* Cu3NbPdTe4 (P-43m): r²SCAN density 6.72 g/cm³, energy above competing phases 125 meV/atom, cohesive energy 3.71 eV/atom
* Cu3MnFeS4 (I-42m): r²SCAN formation energy -0.53 eV per atom
* GaAlTe3 (Cc): at 0 K, r²SCAN largest clamped Pockels coefficient r 8.79 pm/V, largest clamped n³r 218.4 pm/V, clamped n³r over the permittivity along the field in the best direction 18.67 pm/V
* Hf2WOs3 (P63/mmc): GGA-PBE net magnetic moment 0.00 μB per atom
* YIrC (P42/mmc): r²SCAN volume 16.6 Å³ per atom
* Ba2Ru (P-3m1): GGA-PBE density 5.00 g/cm³, energy above competing phases 535 meV/atom, cohesive energy 2.97 eV/atom, states at Fermi level 1.68 per eV per atom
* Si: the Si(001) surface with 1 B and 2 Si added, structure c760b6: PBEsol energy from the start 0.10 eV
* Cs3AgO (Pm-3m): HSE calculated least direct gap 0.84 eV